{"compound": "strontianite (SrCO₃)", "method": "r²SCAN", "average QTAIM atomic volume of Sr [Å^3]": 16.6, "average QTAIM atomic volume of C [Å^3]": 2.9, "average QTAIM atomic volume of O [Å^3]": 15.0}
{"compound": "Sc₂HfZnN", "space_group": "P4/mmm", "method": "r²SCAN", "average QTAIM atomic volume of Sc [Å^3]": 11.6, "average QTAIM atomic volume of Hf [Å^3]": 17.9, "average QTAIM atomic volume of Zn [Å^3]": 29.1, "average QTAIM atomic volume of N [Å^3]": 13.2}
{"compound": "Mn₈N", "space_group": "I4/mmm", "method": "r²SCAN", "average QTAIM atomic volume of Mn [Å^3]": 14.1, "average QTAIM atomic volume of N [Å^3]": 9.9}
{"compound": "alpha-RuP4", "space_group": "P21/c", "method": "r²SCAN", "average QTAIM atomic volume of Ru [Å^3]": 15.4, "average QTAIM atomic volume of P [Å^3]": 15.5}
{"compound": "ScAgAuIn", "space_group": "F4̄3m", "method": "r²SCAN", "average QTAIM atomic volume of Sc [Å^3]": 11.3, "average QTAIM atomic volume of Ag [Å^3]": 20.7, "average QTAIM atomic volume of Au [Å^3]": 25.2, "average QTAIM atomic volume of In [Å^3]": 19.0}
{"compound": "cation-ordered wurtzite Zn₃WN₄", "method": "r²SCAN", "average QTAIM atomic volume of Zn [Å^3]": 10.6, "average QTAIM atomic volume of W [Å^3]": 11.6, "average QTAIM atomic volume of N [Å^3]": 13.5}
{"compound": "Sc₄Mg₃Bi", "space_group": "C2/m", "method": "r²SCAN", "average QTAIM atomic volume of Sc [Å^3]": 18.7, "average QTAIM atomic volume of Mg [Å^3]": 23.2, "average QTAIM atomic volume of Bi [Å^3]": 43.4}
{"compound": "TiAuGaAl", "space_group": "Pmmm", "method": "r²SCAN", "average QTAIM atomic volume of Ti [Å^3]": 10.8, "average QTAIM atomic volume of Au [Å^3]": 24.6, "average QTAIM atomic volume of Ga [Å^3]": 16.7, "average QTAIM atomic volume of Al [Å^3]": 10.8}
{"compound": "C3H5CdNO2S", "space_group": "P212121", "method": "r2SCAN+rVV10", "average QTAIM atomic volume of N [Å^3]": 11.8, "average QTAIM atomic volume of H [Å^3]": 4.4, "average QTAIM atomic volume of Cd [Å^3]": 16.3, "average QTAIM atomic volume of C [Å^3]": 6.4, "average QTAIM atomic volume of O [Å^3]": 15.4, "average QTAIM atomic volume of S [Å^3]": 25.1}
{"compound": "HfCo6Al5", "space_group": "Cmmm", "method": "r²SCAN", "average QTAIM atomic volume of Hf [Å^3]": 12.0, "average QTAIM atomic volume of Co [Å^3]": 17.5, "average QTAIM atomic volume of Al [Å^3]": 5.9}
{"compound": "Ca₇Sb₃N₂", "space_group": "Cmmm", "method": "r²SCAN", "average QTAIM atomic volume of Ca [Å^3]": 14.4, "average QTAIM atomic volume of Sb [Å^3]": 50.3, "average QTAIM atomic volume of N [Å^3]": 19.2}
{"compound": "V₂Fe₃Ge", "space_group": "P6₃/mmc", "method": "r²SCAN", "average QTAIM atomic volume of V [Å^3]": 11.6, "average QTAIM atomic volume of Fe [Å^3]": 12.8, "average QTAIM atomic volume of Ge [Å^3]": 16.1}
{"compound": "Eu₃Pd₄As₄", "space_group": "Pmmm", "method": "r²SCAN", "average QTAIM atomic volume of Eu [Å^3]": 19.3, "average QTAIM atomic volume of Pd [Å^3]": 20.7, "average QTAIM atomic volume of As [Å^3]": 22.0}
{"compound": "Ti2PdN", "space_group": "P63/mmc", "method": "r²SCAN", "average QTAIM atomic volume of Ti [Å^3]": 9.4, "average QTAIM atomic volume of Pd [Å^3]": 20.9, "average QTAIM atomic volume of N [Å^3]": 11.1}
{"compound": "W₂Rh₉Cu", "space_group": "P4/mmm", "method": "r²SCAN", "average QTAIM atomic volume of W [Å^3]": 12.8, "average QTAIM atomic volume of Rh [Å^3]": 14.4, "average QTAIM atomic volume of Cu [Å^3]": 10.9}
{"compound": "Rb₃NaCo₂Br₈", "space_group": "P3̄m1", "method": "r2SCAN+U+rVV10", "average QTAIM atomic volume of Rb [Å^3]": 31.1, "average QTAIM atomic volume of Na [Å^3]": 8.9, "average QTAIM atomic volume of Co [Å^3]": 13.7, "average QTAIM atomic volume of Br [Å^3]": 42.7}